DFT results

We ran DFT-r2SCAN on MoMnB₃ (Cmcm, no. 63) and found that its N(EF) is 0.32 per eV per atom.
When Pd₇GeAs₂ (I4/mmm, no. 139) is calculated with DFT-r2SCAN, the N(EF) is 0.33 per eV per atom.
When Zr₃Ru₂Ag (P4/mmm, no. 123) is calculated with DFT-r2SCAN, the N(EF) is 0.57 per eV per atom.
When TaV₄W₅ (P4/mmm, no. 123) is calculated with DFT-r2SCAN, the N(EF) is 0.81 per eV per atom.
We ran DFT-r2SCAN on Hf₁₁Ga₁₀ (I4/mmm, no. 139) and found that its N(EF) is 0.46 per eV per atom.
We ran DFT-r2SCAN on CaRuB₄ (Pbam, no. 55) and found that its N(EF) is 0.32 per eV per atom.
When NbNi₁₅Al₄ (P4/mmm, no. 123) is calculated with DFT-r2SCAN, the N(EF) is 0.47 per eV per atom.
When Ba3Zn2Ge4 (C2/m) is calculated with DFT-r2SCAN, the N(EF) is 0.22 per eV per atom.
We ran DFT-r2SCAN on Sc3RhC4 (C2/m) and found that its N(EF) is 0.19 per eV per atom.
We ran DFT-r2SCAN on V₄GeSiN₂ (P-6m2, no. 187) and found that its N(EF) is 0.48 per eV per atom.
We ran DFT-r2SCAN on Ag₂GeP₂ (I-42d, no. 122) and found that its N(EF) is 0.005 per eV per atom.
We ran DFT-r2SCAN on Y₂Sc₂Sn₂C (I4/mmm, no. 139) and found that its N(EF) is 0.042 per eV per atom.
We ran DFT-r2SCAN on ordered In₀.₅Ga₀.₅Sn₃ (P4/mmm, no. 123) and found that its N(EF) is 0.49 per eV per atom.
When BaMg₅Ag₂ (Immm, no. 71) is calculated with DFT-r2SCAN, the N(EF) is 0.62 per eV per atom.
When La₅Ir₂ (C2/c, no. 15) is calculated with DFT-r2SCAN, the N(EF) is 1.02 per eV per atom.
When LaTiSi (P4/nmm) is calculated with DFT-r2SCAN, the N(EF) is 0.50 per eV per atom.